First-principles data

rhombohedral NpY3Rb3O8 [R-3m, No. 166] was studied in r2SCAN+U, where its energy above the hull (EAH) equals 25 meV atom⁻¹ and its crystal density equals 5.32 g/cc.
tetragonal Cu4Hf8NaSi8P4Te2Se2Cl [I4/mmm, No. 139] was studied in r2SCAN+rVV10, where its crystal density equals 7.93 g/cc, its formation energy ΔE_cp relative to the most competing phases equals 35 meV atom⁻¹, its atomization energy per atom equals 5.42 eV per atom and its DOS(E_F) equals 0.14 per eV per atom.
Holes in CuBS2 [I-42d] was studied in r2SCAN+SOC, where its highest power factor normalised by the relaxation time at 300 K equals 25 ×10¹⁰ W/(m K² s), its highest power factor normalised by the relaxation time at 600 K equals 52 ×10¹⁰ W/(m K² s) and its highest power factor normalised by the relaxation time at 900 K equals 63 ×10¹⁰ W/(m K² s).
Hole transport in orthorhombic PbCdK2 [Cmcm, No. 63] was studied in HSE06+SOC, where its highest power factor normalised by the relaxation time at 300 K equals 21 ×10¹⁰ W/(m K² s), its highest power factor normalised by the relaxation time at 600 K equals 39 ×10¹⁰ W/(m K² s) and its highest power factor normalised by the relaxation time at 900 K equals 49 ×10¹⁰ W/(m K² s).
CuHf metallic glass (atomic ratio Cu:Hf = 50:50) was studied in r²SCAN (remark: a learned potential made the glass), where its isochoric specific heat capacity from harmonic phonons at 100 K equals 0.151 J/g·K, its isochoric specific heat capacity from harmonic phonons at 150 K equals 0.177 J/g·K, its isochoric specific heat capacity from harmonic phonons at 200 K equals 0.189 J/g·K, its isochoric specific heat capacity from harmonic phonons at 250 K equals 0.195 J/g·K, its isochoric specific heat capacity from harmonic phonons at 300 K equals 0.198 J/g·K and its isochoric specific heat capacity from harmonic phonons at 400 K equals 0.201 J/g·K.
Within r²SCAN, tetragonal AlGaPtRh [P4mm, No. 99] is found to have a C_abs/V of a small sphere in water (400–700 nm) of 23 μm²/μm³ and a C_abs/V of a small sphere in water (700–1350 nm) of 5.5 μm²/μm³.
hexagonal BaAg5(0001)/hexagonal zirconium(0001) was studied in r2SCAN+rVV10, where its ideal work of separation equals 2.62 J/m², its shortest nearest-neighbor distance across the interface equals 2.77 Å and its junction contact potential equals -0.25 eV.
tetragonal Sr3Ge2O7 [I4/mmm, No. 139] was studied in r²SCAN, where its r2SCAN phonon thermal conductivity in the a direction at 300 K from Boltzmann transport theory equals 9.10 W/m·K, its phonon thermal conductivity along b at 300 K from r²SCAN Boltzmann transport calculations equals 9.10 W/m·K, its lattice thermal conductivity along the c axis at 300 K (BTE, r2SCAN) equals 5.18 W/m·K, its MFP below which phonons contribute 50% of κ_lat at 300 K (r²SCAN, BTE) equals 32.0 nm, its isotope-pure κ_ph at T = 300 K, averaged over directions (BTE, r2SCAN) equals 7.83 W/m·K and its four-phonon scattering fraction for heat-carrying modes at 300 K from the Boltzmann transport equation with r2SCAN equals 5.9 %.